Simulation summary

Zr2CaSrO6 (P42mc)
functional: r2SCAN
conventional cell volume: 537.6 Å³
number of formula units Z: 4

RuScZr (Pmmm)
functional: r2SCAN-L
conventional cell volume: 230.5 Å³
number of atoms in the cell: 12

Al11Cu5Li16 (P-4m2)
functional: r2SCAN
conventional cell volume (32 atoms): 459.5 Å³

SnCu3 (P63/mmc)
functional: CHGNet 0.3.0 (machine-learned potential)
conventional cell volume (8 atoms): 116.4 Å³
volume per atom: 14.55 Å³

SnBaF6 (R-3m)
functional: PBEsol
conventional cell volume (hexagonal axes): 359.4 Å³
number of atoms in the cell: 24
volume per atom: 14.97 Å³

SrPd2As2 (I4/mmm)
functional: OFR2
conventional cell volume: 195.8 Å³
number of formula units Z: 2

B6P (R-3m)
functional: r2SCAN+D4
conventional cell volume (hexagonal axes, 42 atoms): 363.3 Å³
volume per atom: 8.650 Å³

Pb3BiP3O12 (Cc)
functional: PBEsol
conventional cell volume: 1123 Å³
number of atoms in the cell: 76

stannite SnZnAg2S4
functional: r2SCAN+rVV10
conventional cell volume (16 atoms): 361.0 Å³
volume per atom: 22.56 Å³

Ge6SiC (R3m)
functional: GFN1-xTB (tight binding)
conventional cell volume (hexagonal axes, Z = 3): 507.1 Å³

chalcopyrite ZnGeP2
functional: r2SCAN
conventional cell volume (Z = 4): 318.3 Å³
volume per atom: 19.90 Å³

hexagonal-diamond Ge (P63/mmc)
functional: GFN1-xTB (tight binding)
conventional cell volume: 97.40 Å³
number of atoms in the cell: 4
volume per atom: 24.35 Å³